DFT results

hexagonal RbScO2 in P6_3/mmc, no. 194 by r2SCAN => net magnetic moment 0.00 μB/atom